DFT results

Nb2Se9 (space group P-1), electrons by r2SCAN with spin–orbit coupling (remark: The undoped crystal's own electrons and holes change the coefficient by 10 μV/K or more up to 10¹⁹ per cm³ at 900 K, and the second set's often at heavier doping and lower temperature too. Those values hang on the gap, and on giving electrons and holes the same relaxation time. r2SCAN usually makes a gap too narrow. HSE06 gives these bands a gap of 1.48 eV) -> peak τ-scaled power factor σS²/τ at 300 K 13 ×10¹⁰ W/(m K² s), peak τ-scaled power factor σS²/τ at 600 K 23 ×10¹⁰ W/(m K² s), peak τ-scaled power factor σS²/τ at 900 K 27 ×10¹⁰ W/(m K² s)
HfAuIn (space group F-43m), electrons by HSE06 with spin–orbit coupling -> peak τ-scaled power factor σS²/τ at 300 K 10 ×10¹⁰ W/(m K² s), peak τ-scaled power factor σS²/τ at 600 K 28 ×10¹⁰ W/(m K² s), peak τ-scaled power factor σS²/τ at 900 K 50 ×10¹⁰ W/(m K² s)
Sc3AlO6 (space group R-3), electrons by r2SCAN with spin–orbit coupling -> peak τ-scaled power factor σS²/τ at 300 K 12 ×10¹⁰ W/(m K² s), peak τ-scaled power factor σS²/τ at 600 K 24 ×10¹⁰ W/(m K² s), peak τ-scaled power factor σS²/τ at 900 K 29 ×10¹⁰ W/(m K² s)
BaGa<sub>2</sub>Te<sub>4</sub> (space group Cccm), hole-type charge carriers by r2SCAN with spin–orbit coupling (remark: The undoped crystal's own electrons and holes change the coefficient by 10 μV/K or more up to 10¹⁸ per cm³ at 600 K and up to 10¹⁹ at 900 K, and the second set's often at heavier doping and lower temperature too. Those values, of which some even have their sign reversed, hang on the gap, and on giving electrons and holes the same relaxation time. r2SCAN usually makes a gap too narrow. HSE06 gives these bands a gap of 0.95 eV) -> peak τ-scaled power factor σS²/τ at 300 K 8.1 ×10¹⁰ W/(m K² s), peak τ-scaled power factor σS²/τ at 600 K 21 ×10¹⁰ W/(m K² s), peak τ-scaled power factor σS²/τ at 900 K 32 ×10¹⁰ W/(m K² s)
GaSnF<sub>4</sub> (space group C2/m), electrons in the conduction band by HSE06 with spin–orbit coupling -> peak τ-scaled power factor σS²/τ at 300 K 11 ×10¹⁰ W/(m K² s), peak τ-scaled power factor σS²/τ at 600 K 31 ×10¹⁰ W/(m K² s), peak τ-scaled power factor σS²/τ at 900 K 46 ×10¹⁰ W/(m K² s)
Ag<sub>2</sub>SiS<sub>3</sub> (space group P2<sub>1</sub>/c), hole-type charge carriers by r2SCAN with spin–orbit coupling -> peak τ-scaled power factor σS²/τ at 300 K 8.5 ×10¹⁰ W/(m K² s), peak τ-scaled power factor σS²/τ at 600 K 13 ×10¹⁰ W/(m K² s), peak τ-scaled power factor σS²/τ at 900 K 16 ×10¹⁰ W/(m K² s)
Ag2Sc2ZrS6 (space group P-31m), electrons by r2SCAN with spin–orbit coupling (remark: The undoped crystal's own electrons and holes change the coefficient by 10 μV/K or more up to 10¹⁸ per cm³ at 900 K, and the second set's often at heavier doping and lower temperature too. Those values hang on the gap, and on giving electrons and holes the same relaxation time. r2SCAN usually makes a gap too narrow. HSE06 gives these bands a gap of 1.69 eV) -> peak τ-scaled power factor σS²/τ at 300 K 13 ×10¹⁰ W/(m K² s), peak τ-scaled power factor σS²/τ at 600 K 34 ×10¹⁰ W/(m K² s), peak τ-scaled power factor σS²/τ at 900 K 56 ×10¹⁰ W/(m K² s)
CdS (space group R3m), hole-type charge carriers by HSE06 with spin–orbit coupling -> peak τ-scaled power factor σS²/τ at 300 K 11 ×10¹⁰ W/(m K² s), peak τ-scaled power factor σS²/τ at 600 K 31 ×10¹⁰ W/(m K² s), peak τ-scaled power factor σS²/τ at 900 K 53 ×10¹⁰ W/(m K² s)
InSeF (space group C2/m), hole-type charge carriers by HSE06 with spin–orbit coupling -> peak τ-scaled power factor σS²/τ at 300 K 15 ×10¹⁰ W/(m K² s), peak τ-scaled power factor σS²/τ at 600 K 33 ×10¹⁰ W/(m K² s), peak τ-scaled power factor σS²/τ at 900 K 44 ×10¹⁰ W/(m K² s)
LuNbO<sub>4</sub> (space group C2/m), hole-type charge carriers by r2SCAN with spin–orbit coupling (remark: The holes are so heavy that they may hop rather than move in bands, which the calculation assumes) -> peak τ-scaled power factor σS²/τ at 300 K 11 ×10¹⁰ W/(m K² s), peak τ-scaled power factor σS²/τ at 600 K 12 ×10¹⁰ W/(m K² s), peak τ-scaled power factor σS²/τ at 900 K 12 ×10¹⁰ W/(m K² s)
delafossite PrCuO<sub>2</sub>, hole-type charge carriers by r2SCAN with spin–orbit coupling -> peak τ-scaled power factor σS²/τ at 300 K 32 ×10¹⁰ W/(m K² s), peak τ-scaled power factor σS²/τ at 600 K 56 ×10¹⁰ W/(m K² s), peak τ-scaled power factor σS²/τ at 900 K 62 ×10¹⁰ W/(m K² s)
CuInMo2O8 (space group C2/c), electrons by r2SCAN with spin–orbit coupling (remark: The undoped crystal's own electrons and holes change the coefficient by 10 μV/K or more up to 10¹⁹ per cm³ at 600 K and up to 10²⁰ at 900 K, and the second set's often at heavier doping and lower temperature too. Those values hang on the gap, and on giving electrons and holes the same relaxation time. r2SCAN usually makes a gap too narrow. HSE06 gives these bands a gap of 1.18 eV) -> peak τ-scaled power factor σS²/τ at 300 K 12 ×10¹⁰ W/(m K² s), peak τ-scaled power factor σS²/τ at 600 K 22 ×10¹⁰ W/(m K² s), peak τ-scaled power factor σS²/τ at 900 K 26 ×10¹⁰ W/(m K² s)
cinnabar-type HgSe (space group P3<sub>2</sub>21), hole-type charge carriers by r2SCAN with spin–orbit coupling (remark: The undoped crystal's own electrons and holes change the coefficient by 10 μV/K or more up to 10¹⁸ per cm³ at 900 K, and the second set's often at heavier doping and lower temperature too. Those values hang on the gap, and on giving electrons and holes the same relaxation time. r2SCAN usually makes a gap too narrow. HSE06 gives these bands a gap of 1.40 eV) -> peak τ-scaled power factor σS²/τ at 300 K 12 ×10¹⁰ W/(m K² s), peak τ-scaled power factor σS²/τ at 600 K 29 ×10¹⁰ W/(m K² s), peak τ-scaled power factor σS²/τ at 900 K 45 ×10¹⁰ W/(m K² s)
Sr<sub>2</sub>BiAlS<sub>5</sub> (space group Cmc2<sub>1</sub>), hole-type charge carriers by r2SCAN with spin–orbit coupling -> peak τ-scaled power factor σS²/τ at 300 K 12 ×10¹⁰ W/(m K² s), peak τ-scaled power factor σS²/τ at 600 K 24 ×10¹⁰ W/(m K² s), peak τ-scaled power factor σS²/τ at 900 K 29 ×10¹⁰ W/(m K² s)
RhGa<sub>3</sub> (space group P4<sub>2</sub>/mnm), hole-type charge carriers by HSE06 with spin–orbit coupling -> peak τ-scaled power factor σS²/τ at 300 K 1.9 ×10¹⁰ W/(m K² s), peak τ-scaled power factor σS²/τ at 600 K 2.4 ×10¹⁰ W/(m K² s), peak τ-scaled power factor σS²/τ at 900 K 1.3 ×10¹⁰ W/(m K² s)
PbFCl-type CaHCl (space group P4/nmm), electrons in the conduction band by HSE06 with spin–orbit coupling -> peak τ-scaled power factor σS²/τ at 300 K 3.5 ×10¹⁰ W/(m K² s), peak τ-scaled power factor σS²/τ at 600 K 10 ×10¹⁰ W/(m K² s), peak τ-scaled power factor σS²/τ at 900 K 23 ×10¹⁰ W/(m K² s)
BaSc<sub>2</sub>(SeO<sub>3</sub>)<sub>4</sub> (space group P-1), hole-type charge carriers by r2SCAN with spin–orbit coupling -> peak τ-scaled power factor σS²/τ at 300 K 8.1 ×10¹⁰ W/(m K² s), peak τ-scaled power factor σS²/τ at 600 K 12 ×10¹⁰ W/(m K² s), peak τ-scaled power factor σS²/τ at 900 K 13 ×10¹⁰ W/(m K² s)
LuSF (space group R-3m), hole-type charge carriers by r2SCAN with spin–orbit coupling -> maximum PF/τ at 300 K with a Seebeck coefficient of at least 100 μV/K in magnitude 7.3 ×10¹⁰ W/(m K² s)
PtSnTe (space group Pca2<sub>1</sub>), electrons in the conduction band by HSE06 with spin–orbit coupling -> maximum PF/τ at 300 K with a Seebeck coefficient of at least 100 μV/K in magnitude 3.8 ×10¹⁰ W/(m K² s), maximum PF/τ at 600 K with a Seebeck coefficient of at least 100 μV/K in magnitude 20 ×10¹⁰ W/(m K² s), maximum PF/τ at 900 K with a Seebeck coefficient of at least 100 μV/K in magnitude 46 ×10¹⁰ W/(m K² s)
ZnAlBS<sub>4</sub> (space group I-4), electrons in the conduction band by r2SCAN with spin–orbit coupling -> peak τ-scaled power factor σS²/τ at 300 K 9.8 ×10¹⁰ W/(m K² s), peak τ-scaled power factor σS²/τ at 600 K 27 ×10¹⁰ W/(m K² s), peak τ-scaled power factor σS²/τ at 900 K 49 ×10¹⁰ W/(m K² s)
ZnSnAsP (space group Cc), hole-type charge carriers by HSE06 with spin–orbit coupling -> maximum PF/τ at 300 K with a Seebeck coefficient of at least 100 μV/K in magnitude 7.5 ×10¹⁰ W/(m K² s), maximum PF/τ at 600 K with a Seebeck coefficient of at least 100 μV/K in magnitude 32 ×10¹⁰ W/(m K² s)
BaTiV2O8 (space group C2/m), electrons by r2SCAN with spin–orbit coupling -> peak τ-scaled power factor σS²/τ at 300 K 6.5 ×10¹⁰ W/(m K² s), peak τ-scaled power factor σS²/τ at 600 K 13 ×10¹⁰ W/(m K² s), peak τ-scaled power factor σS²/τ at 900 K 18 ×10¹⁰ W/(m K² s)
BiCuW<sub>2</sub>O<sub>8</sub> (space group P-1), hole-type charge carriers by r2SCAN with spin–orbit coupling (remark: The undoped crystal's own electrons and holes change the coefficient by 10 μV/K or more up to 10¹⁸ per cm³ at 600 K and up to 10¹⁹ at 900 K, and the second set's often at heavier doping and lower temperature too. Those values, of which some even have their sign reversed, hang on the gap, and on giving electrons and holes the same relaxation time. r2SCAN usually makes a gap too narrow. HSE06 gives these bands a gap of 1.81 eV; The holes are so heavy that they may hop rather than move in bands, which the calculation assumes) -> peak τ-scaled power factor σS²/τ at 300 K 9.1 ×10¹⁰ W/(m K² s), peak τ-scaled power factor σS²/τ at 600 K 11 ×10¹⁰ W/(m K² s), peak τ-scaled power factor σS²/τ at 900 K 9.8 ×10¹⁰ W/(m K² s)
MgMoO<sub>4</sub> (space group C2/c), hole-type charge carriers by HSE06 with spin–orbit coupling -> peak τ-scaled power factor σS²/τ at 300 K 9.0 ×10¹⁰ W/(m K² s), peak τ-scaled power factor σS²/τ at 600 K 16 ×10¹⁰ W/(m K² s), peak τ-scaled power factor σS²/τ at 900 K 24 ×10¹⁰ W/(m K² s)
BeCdSn<sub>2</sub>As<sub>4</sub> (space group I-4), electrons in the conduction band by HSE06 with spin–orbit coupling -> peak τ-scaled power factor σS²/τ at 300 K 4.0 ×10¹⁰ W/(m K² s), peak τ-scaled power factor σS²/τ at 600 K 15 ×10¹⁰ W/(m K² s), peak τ-scaled power factor σS²/τ at 900 K 37 ×10¹⁰ W/(m K² s)
Ag<sub>2</sub>ZnSiS<sub>4</sub> (space group Pc), hole-type charge carriers by r2SCAN with spin–orbit coupling -> maximum PF/τ at 300 K with a Seebeck coefficient of at least 100 μV/K in magnitude 8.7 ×10¹⁰ W/(m K² s)
α-GaPO<sub>4</sub>, electrons in the conduction band by r2SCAN with spin–orbit coupling -> peak τ-scaled power factor σS²/τ at 300 K 2.9 ×10¹⁰ W/(m K² s), peak τ-scaled power factor σS²/τ at 600 K 8.2 ×10¹⁰ W/(m K² s), peak τ-scaled power factor σS²/τ at 900 K 14 ×10¹⁰ W/(m K² s)
BaCu<sub>2</sub>P<sub>2</sub>S<sub>6</sub> (space group P-1), electrons in the conduction band by HSE06 with spin–orbit coupling -> peak τ-scaled power factor σS²/τ at 300 K 13 ×10¹⁰ W/(m K² s), peak τ-scaled power factor σS²/τ at 600 K 31 ×10¹⁰ W/(m K² s), peak τ-scaled power factor σS²/τ at 900 K 42 ×10¹⁰ W/(m K² s)
TaAs (space group I4<sub>1</sub>md), hole-type charge carriers by HSE06 with spin–orbit coupling -> peak τ-scaled power factor σS²/τ at 300 K 12 ×10¹⁰ W/(m K² s), peak τ-scaled power factor σS²/τ at 600 K 16 ×10¹⁰ W/(m K² s), peak τ-scaled power factor σS²/τ at 900 K 29 ×10¹⁰ W/(m K² s)
rocksalt RbBr (space group Fm-3m), electrons in the conduction band by HSE06 with spin–orbit coupling -> peak τ-scaled power factor σS²/τ at 300 K 2.5 ×10¹⁰ W/(m K² s), peak τ-scaled power factor σS²/τ at 600 K 7.0 ×10¹⁰ W/(m K² s), peak τ-scaled power factor σS²/τ at 900 K 13 ×10¹⁰ W/(m K² s)
MgBeS<sub>2</sub> (space group Cm), hole-type charge carriers by HSE06 with spin–orbit coupling -> peak τ-scaled power factor σS²/τ at 300 K 9.6 ×10¹⁰ W/(m K² s), peak τ-scaled power factor σS²/τ at 600 K 26 ×10¹⁰ W/(m K² s), peak τ-scaled power factor σS²/τ at 900 K 49 ×10¹⁰ W/(m K² s)
Au<sub>2</sub>HfTe<sub>3</sub> (space group C2/m), electrons in the conduction band by HSE06 with spin–orbit coupling -> peak τ-scaled power factor σS²/τ at 300 K 21 ×10¹⁰ W/(m K² s), peak τ-scaled power factor σS²/τ at 600 K 44 ×10¹⁰ W/(m K² s), peak τ-scaled power factor σS²/τ at 900 K 57 ×10¹⁰ W/(m K² s)